According to r2SCAN + spin-orbit coupling, negative charge carriers (e⁻) in triclinic K4PdP2S8 (P-1) has a maximum power factor divided by relaxation time at 300 K of 6.7 ×10¹⁰ W/(m K² s), a maximum power factor divided by relaxation time at 600 K of 7.1 ×10¹⁰ W/(m K² s) and a maximum power factor divided by relaxation time at 900 K of 6.0 ×10¹⁰ W/(m K² s). According to r2SCAN + spin-orbit coupling, hole-type charge carriers in trigonal InAlTeO6 (P-31c) (remark: The holes are so heavy that they may hop rather than move in bands, which the calculation assumes) has a maximum power factor divided by relaxation time at 300 K of 22 ×10¹⁰ W/(m K² s), a maximum power factor divided by relaxation time at 600 K of 30 ×10¹⁰ W/(m K² s) and a maximum power factor divided by relaxation time at 900 K of 33 ×10¹⁰ W/(m K² s).